First-principles data

orthorhombic AgAlO2 by r²SCAN -> strong optical absorption onset E_onset at 10 μm⁻¹ 4.142 eV, R at 589 nm 11.39 %, refractive index n (λ = 589 nm) 2.012, optical extinction coefficient at a wavelength of 589 nm 0.104, refractive index n (λ = 193 nm) 2.086, optical extinction coefficient at a wavelength of 193 nm 0.541